Calculated properties

Electrons in YCoO3 (space group Pnma) was studied in HSE06+SOC, where its highest power factor over relaxation time (300 K) equals 28 ×10¹⁰ W/(m K² s), its highest power factor over relaxation time (600 K) equals 64 ×10¹⁰ W/(m K² s) and its highest power factor over relaxation time (900 K) equals 91 ×10¹⁰ W/(m K² s).
N-type conduction in LaAg3Se3 (space group R-3, no. 148) was studied in HSE06+SOC, where its highest power factor over relaxation time (300 K) equals 1.8 ×10¹⁰ W/(m K² s), its highest power factor over relaxation time (600 K) equals 4.8 ×10¹⁰ W/(m K² s) and its highest power factor over relaxation time (900 K) equals 8.4 ×10¹⁰ W/(m K² s).